First-principles data

crystal & symmetry & theory & result \\
\hline
AlZnNi$_3$Ca & P2/m & DFT-r2SCAN & real part of the dielectric function at 633 nm -5.7; dielectric loss factor ε″ at 633 nm wavelength 16 \\
hexagonal InN(10-10) on top of cubic Si(110) & - & r2SCAN+rVV10 & separation work 2.47 J/m^2; shortest distance across the interface 1.78 Å; interface dipole Δ -0.753 eV \\